First-principles data

At the r²SCAN+rVV10 level, CoIr2S5 (C2/c) shows a ΔEf of -0.43 eV/atom.
According to DFT (r2SCAN), Y₄Ni₂Ge₄Bi (C2/m, No. 12) has a ΔEf of -0.82 eV/atom.
At the DFT (r2SCAN) level, NaSmUO₅ (P2₁/c, No. 14) shows a ΔEf of -3.27 eV/atom.
According to r²SCAN+rVV10, AgPbBiBr₆ (P3̄1c, No. 163) has a ΔEf of -0.79 eV/atom.
According to DFT (PBEsol), Sr₃ZnIn₂ (P4/mmm, No. 123) has a ΔEf of -0.35 eV/atom.
At the r²SCAN+rVV10 level, Rb₄NaCuO₂Se (P4/mmm, No. 123) shows a ΔEf of -1.18 eV/atom.
According to DFT (r2SCAN), Ag₂Au₆Ge (Cmmm, No. 65) has a ΔEf of 0.03 eV/atom.
According to DFT (r2SCAN), TiHfW₂N₄ (Pmm2, No. 25) has a ΔEf of -1.02 eV/atom.